First-principles data

BaLaGa2O6 [Fm-3m]
functional: DFT (LDA)
density of states within about 0.2 eV of the Fermi level: 0.876 states/eV per atom

AlTe [Fm-3m]
functional: TASK
density of states within about 0.2 eV of the Fermi level: 0.399 states/eV per atom
mean Fermi velocity: 10.59 10⁵ m/s

Sc3AgIn2 [P4/mmm]
functional: DFT (LDA)
density of states within about 0.2 eV of the Fermi level: 0.851 states/eV per atom

orthorhombic Al4CuRh3 [Pmmm]
functional: M06-SX
density of states within about 0.2 eV of the Fermi level: 0.255 states/eV per atom

tetragonal Cs3O4Os [I4/mmm]
functional: DFT (PBEsol)
density of states within about 0.2 eV of the Fermi level: 0.659 states/eV per atom
spin polarisation near the Fermi level: 98.65 %
largest spin moment on one atom: 0.602 μB

orthorhombic ZnZr3 [Pmmm]
functional: HISS
density of states within about 0.2 eV of the Fermi level: 0.963 states/eV per atom

Y2Pt4InGa [P-3m1]
functional: DFT (r2SCAN)
density of states within about 0.2 eV of the Fermi level: 0.501 states/eV per atom

rhombohedral Co2PdSn4 [R-3m], (0001) in-plane biaxial strain of +1.5%
functional: DFT (r2SCAN)
density of states within about 0.2 eV of the Fermi level: 0.612 states/eV per atom
energy relative to the unstrained cell: 4.937 meV/atom
mean in-plane stress, positive in tension: 2.722 GPa

Fe2AlSi [P4/mmm], -3.6% biaxial strain in the (100) plane
functional: DFT (LDA)
density of states within about 0.2 eV of the Fermi level: 0.745 states/eV per atom
mean Fermi velocity: 3.111 10⁵ m/s
energy relative to the unstrained cell: 38.02 meV/atom
mean in-plane stress, positive in tension: -17.16 GPa

Nb4GaGeC2 [P-6m2]
functional: hybrid DFT (HSE06)
density of states within about 0.2 eV of the Fermi level: 0.294 states/eV per atom

YRh3B [Pm-3m], on the lattice of ScRh3B
functional: DFT (PBEsol)
density of states within about 0.2 eV of the Fermi level: 0.634 states/eV per atom

Sc4CS3 [Cmmm]
functional: TM
density of states within about 0.2 eV of the Fermi level: 0.319 states/eV per atom

trigonal SSeTe2Zr2 [P3m1], -1% strain applied along the [11-20] axis
functional: r²SCAN+D3(BJ)-ATM
density of states within about 0.2 eV of the Fermi level: 0.140 states/eV per atom
energy relative to the unstrained cell: 0.772 meV/atom
uniaxial stress, positive in tension: -0.853 GPa

trigonal Hf2Se3Te3Ti [P3m1]
functional: DFT (r2SCAN)
density of states within about 0.2 eV of the Fermi level: 0.215 states/eV per atom

tetragonal AlGa3La [I4mm]
functional: hybrid DFT (HSE06)
density of states within about 0.2 eV of the Fermi level: 0.285 states/eV per atom

PtAg5 [C2/m]
functional: DFT (r2SCAN)
density of states within about 0.2 eV of the Fermi level: 0.319 states/eV per atom

ScRhPtAu [Pmmm]
functional: DFT (PBEsol)
density of states within about 0.2 eV of the Fermi level: 0.799 states/eV per atom
mean Fermi velocity: 3.274 10⁵ m/s
shear modulus (Hill average): 90.82 GPa
Young's modulus (Hill average): 236.3 GPa
Drude plasma energy (mean over directions): 4.225 eV
resistivity times mean free path, ρλ (mean over directions): 10.86 10⁻¹⁶ Ω m²

Sc2S2Te [R3m]
functional: DFT (LDA)
density of states within about 0.2 eV of the Fermi level: 0.261 states/eV per atom

orthorhombic GaSbSc2 [Cmcm]
functional: DFT (PBEsol)
density of states within about 0.2 eV of the Fermi level: 0.520 states/eV per atom

tetragonal Al4LaRhSi2 [P4/mmm]
functional: DFT (PBEsol)
density of states within about 0.2 eV of the Fermi level: 0.309 states/eV per atom
shear modulus (Hill average): 53.35 GPa
Young's modulus (Hill average): 137.3 GPa
elastic constant C11: 171.9 GPa
elastic constant C12: 72.64 GPa
elastic constant C13: 72.74 GPa

orthorhombic AgNb5 [Cmmm], +3% [100] uniaxial strain, lateral dimensions fixed
functional: r²SCAN+D3(BJ)
density of states within about 0.2 eV of the Fermi level: 0.920 states/eV per atom
energy relative to the unstrained cell: 10.81 meV/atom
uniaxial stress, positive in tension: 5.947 GPa

V2CrSi6 [C222], +1% biaxial strain in the (100) plane
functional: OFR2
density of states within about 0.2 eV of the Fermi level: 0.585 states/eV per atom

cubic AgCd2Sc [Fm-3m]
functional: hybrid DFT (HSE06)
density of states within about 0.2 eV of the Fermi level: 0.343 states/eV per atom
mean Fermi velocity: 7.144 10⁵ m/s

tetragonal Cu2HfPt [P4/mmm]
functional: SCAN
density of states within about 0.2 eV of the Fermi level: 0.829 states/eV per atom

tetragonal CoTa2 [I4/mcm]
functional: HSE03
density of states within about 0.2 eV of the Fermi level: 0.718 states/eV per atom

Sr6SnSiO2 [P4/mmm], on the lattice of Ca6SnSiO2
functional: DFT (r2SCAN)
density of states within about 0.2 eV of the Fermi level: 0.034 states/eV per atom
shear modulus (Hill average): 63.62 GPa
Young's modulus (Hill average): 160.4 GPa
elastic constant C11: 193.7 GPa
elastic constant C12: 83.14 GPa
elastic constant C13: 57.76 GPa

tetragonal CrNi6Sb [P4/mmm], -1.6% strain applied along the [110] axis
functional: DFT (PBEsol)
density of states within about 0.2 eV of the Fermi level: 0.989 states/eV per atom
spin polarisation near the Fermi level: 50.38 %
largest spin moment on one atom: 1.919 μB
energy relative to the unstrained cell: 2.403 meV/atom
uniaxial stress, positive in tension: -4.366 GPa

rhombohedral Ir3Zn4 [R-3m]
functional: DFT (r2SCAN)
density of states within about 0.2 eV of the Fermi level: 0.596 states/eV per atom

cubic Rh2ZnZr [Fm-3m]
functional: rev-vdW-DF2
density of states within about 0.2 eV of the Fermi level: 0.246 states/eV per atom
mean Fermi velocity: 4.649 10⁵ m/s

orthorhombic GaOSc3 [Pmmm]
functional: DFT (PBEsol)
density of states within about 0.2 eV of the Fermi level: 0.547 states/eV per atom
energy relative to the Pm-3m structure: 100.7 meV/atom

Zr2AgSi [P4/mmm], on the lattice of Zr2AgAl
functional: hybrid DFT (HSE06)
density of states within about 0.2 eV of the Fermi level: 0.689 states/eV per atom
mean Fermi velocity: 4.055 10⁵ m/s

tetragonal AuPd2V [P4/mmm], +1.5% strain applied along the [100] axis
functional: rev-vdW-DF2
density of states within about 0.2 eV of the Fermi level: 0.887 states/eV per atom
mean Fermi velocity: 4.068 10⁵ m/s
energy relative to the unstrained cell: 2.474 meV/atom
uniaxial stress, positive in tension: 3.133 GPa